Computed values

C22H20Ag2F6N4O6S2 [P-1] / r2SCAN+rVV10 / mean net atomic charge of F from Bader analysis -0.68 e
chalcopyrite CuInTe2 (110) deposited on chalcopyrite ZnSnSb2 (110) / r2SCAN+rVV10 (remark: not checked against measurements) / band offset VBM(film) − VBM(substrate) -0.18 eV / band offset CBM(film) − CBM(substrate) 0.06 eV
Rb3GeSe3 [C2/m] / r2SCAN+rVV10 / DOS-weighted average of E − E_VBM over occupied Se 4p states -1.28 eV
Zr3SnO8 [P-43m], at 600 K / r2SCAN / phonon thermal conductivity (κph) 2.4 W/(m K) / κL (isotopically pure) 2.4 W/(m K) / κ_lat (grain size 100 nm) 2.3 W/(m K) / thermal diffusivity α (lattice only) 0.71 mm²/s / ρc_v 3.40 MJ/(m³ K) / heat-capacity-weighted anharmonic linewidth-to-frequency ratio in percent 7.7
MgCa2O3 [Immm], P = 3 GPa / PBEsol / static dielectric constant κ 25
Al2PdNiMg4 [P-3m1], superlattice period 2 + 2 / MACE-MPA-0 (machine-learned potential) / volume per atom 18 Å3/atom
C4H14F5InN2 [Ibam] / r2SCAN+rVV10 / effective electron mass in the c direction 0.73 mₑ / conduction-band effective mass along b 1.6 mₑ / electron effective mass along [100] 3.5 mₑ
WZrMgO6 [P4_2nm] / r2SCAN / phonon cut-off frequency ν_max 877 cm^-1 / arithmetic mean of the phonon frequencies 378 cm^-1 / TD derived from the average phonon frequency 725 K / largest gap in the phonon spectrum 68 cm^-1 / ZPE 70.3 meV/atom / cV(298 K) 0.424 J/g·K
SrBaK2I6 [R3], -1% equibiaxial strain in (0001) / PBEsol / wavenumber of the lowest-lying optical phonon at the Brillouin zone centre (negative if imaginary) 23.25 cm^-1 / relative permittivity εr (electronic contribution, averaged over directions) 3.189 / orientationally averaged refractive index in the long-wavelength limit 1.786 / optical birefringence (extraordinary minus ordinary) 0.004
Sr2PtAuIn4 [Amm2] / r2SCAN / ε″ (interband, 0.5 eV) 42 / ε″ (interband, 0.75 eV) 36 / ε″ (interband, 1 eV) 30 / ε″ (interband, 1.25 eV) 26 / ε″ (interband, 1.5 eV) 23 / ε″ (interband, 2 eV) 17
Cu2V3 [I4/mmm], P = 4 GPa / PBEsol (remark: without LO-TO splitting) / maximum zone-center phonon frequency (no LO-TO splitting) 327 cm^-1
Ag2Al2TeS3 [C2], holes / HSE06 with spin–orbit coupling / Seebeck coefficient α for a doping density of 1e+18/cm³ at 600 K 782 uV/K / Seebeck coefficient α for a doping density of 1e+19/cm³ at 600 K 584 uV/K / Seebeck coefficient α for a doping density of 1e+20/cm³ at 600 K 386 uV/K / Seebeck coefficient α for a doping density of 1e+21/cm³ at 600 K 188 uV/K
Ir19La5P12 [P-62m] / r2SCAN / G 78 GPa / modulus of elasticity 209 GPa
Fe2Sr3O5 [Immm] / r2SCAN+U (remark: without scattering by spins) / r2SCAN+U phonon thermal conductivity in the a direction at 300 K from Boltzmann transport theory 4.51 W/(m K) / lattice thermal conductivity along the b axis at 300 K (BTE, r2SCAN+U) 6.87 W/(m K) / κph ∥ c (300 K, BTE, r2SCAN with Hubbard U) 5.17 W/(m K) / largest principal value of the r2SCAN+U BTE lattice thermal conductivity tensor at 300 K 6.87 W/(m K) / r2SCAN+U BTE mean phonon thermal conductivity at 300 K neglecting phonon-isotope scattering 5.53 W/(m K)
As [C2/m] / rVV10 (remark: doubtful: it relaxed to a cell whose proportions differ from the given one's by over 8%) / D(E) averaged from about 0.4 eV below to about 0.4 eV above EF 0.141 states/eV per atom / Voigt–Reuss–Hill shear modulus 23.63 GPa / isotropic Young's modulus in the Voigt–Reuss–Hill (VRH) scheme 59.42 GPa / polycrystalline Poisson's ratio ν (Hill average) 0.257; vs lab value: As (R-3m): Young's modulus = 75.8 GPa
Sr3Ga3SbSi2O14 [P321] / r2SCAN / mass-specific heat capacity at 300 K 0.479 J/g·K
α-quartz SiO2 [P3_221], phosphorus–magnesium defect pair (PSi–MgSi) / r2SCAN / pair binding energy (Mg_Si[-1] + P_Si[+1] → (Mg_Si–P_Si)[0], energy cost of separating the pair) 1.89 eV / pair binding energy (Mg_Si[-2] + P_Si[+1] → (Mg_Si–P_Si)[-1], energy cost of separating the pair) 2.71 eV
TiBiSbO6 [P312] / r2SCAN / VB1–VB2 splitting 1.20 eV
PbAg2Se2Te [Cmc2_1] / PBEsol / wavenumber of the lowest-lying optical phonon at the Brillouin zone centre (negative if imaginary) 15.14 cm^-1
K in Cu / r2SCAN / SFE change per unit solute content -5.59 mJ/m² per at.% / γSF of the pure metal 51.1 mJ/m² / ΔV per solute atom 16.7 Å³
ZnPdLa [Pnma] / r2SCAN / La 5d partial density of states at the Fermi level per eV per La atom 1.22 / La 4f partial density of states at the Fermi level per eV per La atom 0.14 / Pd 4d partial density of states at the Fermi level per eV per Pd atom 0.14 / Zn 3d partial density of states at the Fermi level per eV per Zn atom 0.008
TiCsSe2S [P-1] / r2SCAN+rVV10 / 5p-projected electron count per Cs site in the occupied bands 6.0 / DOS-weighted average of E − E_VBM over occupied Cs 5p states -7.89 eV / 3d-projected electron count per Ti site in the occupied bands 2.7 / DOS-weighted average of E − E_VBM over occupied Ti 3d states -2.26 eV / 4p-projected electron count per Se site in the occupied bands 4.6 / DOS-weighted average of E − E_VBM over occupied Se 4p states -1.91 eV
YAuOSe [P4/nmm] / PBEsol / wavenumber of the lowest-lying optical phonon at the Brillouin zone centre (negative if imaginary) -73.73 cm^-1
c-In2O3, vacancy–tin defect pair (VIn–SnIn) / PBE0 (remark: the host may rearrange around Sn_In–v_In(+2); the host may rearrange around v_In(+1)) / pair binding energy (Sn_In[+1] + V_In[+1] → (Sn_In–V_In)[+2], energy cost of separating the pair) 0.19 eV